{"compound": "hcp zinc", "system": "P = 10 GPa", "method": "DFT-r2SCAN", "in-plane ρ0 × λ (⊥ c) [10⁻¹⁶ Ω m²]": 12.28, "ρλ product along [001] [10⁻¹⁶ Ω m²]": 7.715}
{"compound": "CuAlSn2P4", "space_group": "I-4", "method": "DFT-r2SCAN", "ion-clamped dielectric constant (r²SCAN)": 11.81}